| Crystal | Space group | Theory | Cell volume V [Å³] | Number of formula units Z | Volume per atom [Å³] |
|---|---|---|---|---|---|
| Ta4MoW | Cmmm | r²SCAN+SOC | 206.1 | 2 | 17.17 |
| Cd2Pb2AsP2Sb | C2 | SG4 | 467.4 | 2 | 29.21 |